DFT results

Compound; Space group; Method; Result
Ti4GaSnC2; P-6m2, No. 187; r2SCAN; "zz component of the C electric-field-gradient tensor in its principal axis system 0.17 ×10²¹ V/m²; asymmetry parameter of the electric field gradient at C 0.00"
Ba5Sr2Ca2; P-3m1, No. 164; r2SCAN; "zz component of the Sr electric-field-gradient tensor in its principal axis system 1.43 ×10²¹ V/m²; asymmetry parameter of the electric field gradient at Sr 0.70; magnitude of C_Q(Sr) 10.6 MHz; frequency of the uppermost Sr NQR line 1.69 MHz; zz component of the Ca electric-field-gradient tensor in its principal axis system 0.93 ×10²¹ V/m²; asymmetry parameter of the electric field gradient at Ca 0.48"
calcium oxalate; C2/m, No. 12; r2SCAN; "zz component of the Ca electric-field-gradient tensor in its principal axis system -1.83 ×10²¹ V/m²; asymmetry parameter of the electric field gradient at Ca 0.17; magnitude of C_Q(Ca) 1.81 MHz; frequency of the uppermost Ca NQR line 0.386 MHz"
CaYCuSe3; P21/m; r2SCAN; "zz component of the Cu electric-field-gradient tensor in its principal axis system 1.24 ×10²¹ V/m²; asymmetry parameter of the electric field gradient at Cu 0.37; magnitude of C_Q(Cu) 6.60 MHz; frequency of the uppermost Cu NQR line 3.37 MHz"
VMnPd2; P4/mmm; r2SCAN; "zz component of the V electric-field-gradient tensor in its principal axis system 0.21 ×10²¹ V/m²; asymmetry parameter of the electric field gradient at V 0.00; magnitude of C_Q(V) 0.266 MHz; frequency of the uppermost V NQR line 0.057 MHz; zz component of the Mn electric-field-gradient tensor in its principal axis system -0.90 ×10²¹ V/m²; asymmetry parameter of the electric field gradient at Mn 0.00"
Sr2CuSbP; Cmc21; r2SCAN+rVV10; "zz component of the Cu electric-field-gradient tensor in its principal axis system 6.22 ×10²¹ V/m²; asymmetry parameter of the electric field gradient at Cu 0.88; magnitude of C_Q(Cu) 33.1 MHz; frequency of the uppermost Cu NQR line 18.5 MHz; zz component of the Sb electric-field-gradient tensor in its principal axis system 27.0 ×10²¹ V/m²; asymmetry parameter of the electric field gradient at Sb 0.50"
Hf6CrAs2; P-62m, No. 189; r2SCAN; "zz component of the Cr electric-field-gradient tensor in its principal axis system 5.09 ×10²¹ V/m²; asymmetry parameter of the electric field gradient at Cr 0.00; magnitude of C_Q(Cr) 18.4 MHz; frequency of the uppermost Cr NQR line 9.22 MHz; zz component of the As electric-field-gradient tensor in its principal axis system -1.23 ×10²¹ V/m²; asymmetry parameter of the electric field gradient at As 0.14"
Tl2Mg(SeO3)2; R-3m, No. 166; r2SCAN; "zz component of the Tl electric-field-gradient tensor in its principal axis system -4.38 ×10²¹ V/m²; asymmetry parameter of the electric field gradient at Tl 0.00; zz component of the Mg electric-field-gradient tensor in its principal axis system -0.114 ×10²¹ V/m²; asymmetry parameter of the electric field gradient at Mg 0.00; magnitude of C_Q(Mg) 0.546 MHz; frequency of the uppermost Mg NQR line 0.164 MHz"